DFT results

[r2SCAN meta-GGA] orthorhombic Sc2NiPt2Cu in Ibam: volume = 16.3 Å³/atom
[r2SCAN+rVV10] orthorhombic LaCd3As3 in Ama2: volume = 25.9 Å³/atom
[r2SCAN meta-GGA] monoclinic BaCa2Ag2 in P21/m: volume = 34.0 Å³/atom
[rSCAN] hexagonal ordered KBeP0.5As0.5 in P-6m2: volume = 21.7 Å³/atom